Calculated properties

LaMgPt2Al2 (P-3m1) | r²SCAN | bulk modulus B_0: 103 GPa
ordered Sc0.75In0.25N (Pm-3m), pressure: 1.5 GPa | r²SCAN | lowest q = 0 optical phonon frequency ν_opt (minus sign if imaginary): 166.3 cm^-1 | κ_l,avg (300 K): 21.77 W/(m·K) | mean phonon thermal conductivity κ_ph at 300 K, excluding phonon-isotope scattering: 21.80 W/(m·K)
CsAsH (C2/m), (010) surface, 8.5 Å film | PBEsol | surface ionisation energy: 2.61 eV
LuScH2Br4 (P-3m1), 2 + 2 superlattice | vdW-DF-C09 | average electron effective mass: 3.45 mₑ